Q: What does DFT (r2SCAN) give for Ta₃NbMn₄Co₈Sb₈ in R3m, No. 160 (remark: the magnetic order is undecided)?
A: The magnetic moment is 0.00 μB/formula unit.

Task: estimate the DFT (r2SCAN) result for TaCo4Ge5 in P4/mmm (remark: another spin order may be lower).
Answer: magnetic moment 3.57 μB per formula unit

Q: What does HISS give for Sr₂RuCuO₆ in I4/m, No. 87 (remark: other calculations of this phase find no net moment)?
A: The total magnetic moment is 2.83 μB per formula unit.

Q: What does r2SCAN+rVV10 give for Os₂Ge₃ in P4̄c2, No. 116?
A: The magnetic moment is 0.00 μB per formula unit.

Task: estimate the r2SCAN+U result for RbNiCoF6 in Imma.
Answer: total spin moment 2.00 μB/formula unit

Task: estimate the vdW-DF2 result for Pb₂MnTeO₆ in Fm3̄m, No. 225 (remark: not the ground state).
Answer: net magnetic moment 3.0 μB per formula unit

Q: What does DFT (r2SCAN) give for SrMnPbO₄ in P2₁2₁2₁, No. 19 (remark: another spin order may be lower)?
A: The magnetic moment per formula unit is 3.00 μB.

Task: estimate the DFT (PBE) result for SmPd₂Al₃ in P6/mmm, No. 191 (remark: 4f moments left out).
Answer: total magnetic moment per formula unit 0.00 μB

Q: What does r2SCANh give for SrCN₂ in I4/mcm, No. 140?
A: The total magnetic moment per formula unit is 0.00 μB.

Task: estimate the DFT (r2SCAN) result for MgSiF₆ in R3̄, No. 148.
Answer: total magnetic moment 0.00 μB/formula unit

Task: estimate the r2SCAN+rVV10 result for Zr₂ONCl₂ in R3m, No. 160 (remark: the magnetic order is undecided).
Answer: magnetic moment per formula unit 0.00 μB

Q: What does DFT (PBE) give for Co₂IrAg in Pmm2, No. 25 (remark: another spin order may be lower)?
A: The magnetic moment is 4.04 μB/formula unit.

Q: What does DFT (r2SCAN) give for Ta2TcB2 in Pmmn?
A: The net moment per formula unit is 0.00 μB.

Q: What does r2SCAN+D4 give for Nb₂CSe₂ in P3̄m1, No. 164?
A: The net magnetic moment is 0.00 μB/formula unit.

Task: estimate the HSE12 result for MnHfSb2 in P-3m1.
Answer: net moment 4.74 μB/formula unit

Task: estimate the DFT-LDA result for Mo₁₅Co in Pm3̄m, No. 221 (remark: another spin order may be lower).
Answer: net magnetic moment 1.36 μB per formula unit